Computed values

We ran r2SCAN+rVV10 on yttrium trichloride (YCl3) in C2/m (temperature: 300 K) and found that its median speed (heat carriers along the best direction) is 1.4 km/s and its median lifetime (heat carriers along the best direction) is 5.1 ps.
We ran PBEsol on ZrAuAl in Amm2 (remark: doubtful: it relaxed to a cell whose proportions differ from the given one's by over 8%) and found that its density of states within about 0.4 eV of the Fermi level is 0.621 states/eV per atom.
We ran PBEsol on MnFeNi4Cu2N2 in I4/mmm (remark: not the ground state) and found that its density of states within about 0.4 eV of the Fermi level is 0.888 states/eV per atom, its spin polarisation near the Fermi level is -24.21 %, its shear modulus (Hill average) is 67.00 GPa, its Young's modulus (Hill average) is 180.4 GPa, its highest zone-centre vibration of the computed cell is 727.3 cm⁻¹ and its largest spin moment on one atom is 2.405 μB.
We ran r2SCAN+rVV10 on a RuO2(110)/TiAlN2(001) [rock salt (100)] stack and found that its work of separation is 3.40 J/m², its shortest distance across is 1.73 Å and its contact potential is 2.93 eV.
When Ba5Bi2O10 in Cc is calculated with r²SCAN, the electronic permittivity is 4.10, the ionic permittivity is 15.2, the refractive index is 2.02, the birefringence is 0.109, the reflectance below the gap is 0.115 and the electronic polarisability is 38.1 Å³ per formula unit.
We ran r²SCAN on Sr2ZnInO5 in Cmc21 and found that its bulk over shear modulus is 2.11, its longitudinal sound speed is 5.68 km/s, its transverse sound speed is 3.06 km/s, its mean sound speed is 3.42 km/s, its Debye temperature is 426 K and its minimum lattice thermal conductivity is 1.2 W/(m K).
When NaGaTe2 in I-42d is calculated with r2SCAN+rVV10, the density is 4.39 g/cm³, the energy above competing phases is 19 meV/atom and the cohesive energy is 2.98 eV/atom.
We ran r²SCAN on antiperovskite Mn3IrN in Pm-3m and found that its colour CIELAB (L*) is 78, its colour CIELAB (a*) is 0.00 and its colour CIELAB (C*) is 1.
We ran PET-MAD-S 1.6 (machine-learned potential) on Nb2Sn in I4/mmm and found that its formation energy is -0.1 eV per atom.
We ran MPB, on r2SCAN with the gap of HSE06 on Sr3MgTa2O9 in P-3m1 and found that its least pitch of two waveguides at 633 nm is 1135 nm.
We ran r2SCAN+rVV10 on CsAgHfSe3 in P21/m and found that its computed least direct gap is 0.98 eV and its computed band gap with spin-orbit coupling is 0.89 eV.
When a Ni2Ge(001)/Au(111) stack is calculated with r2SCAN+rVV10, the work of separation is 2.88 J/m², the shortest distance across is 2.52 Å and the contact potential is -0.433 eV.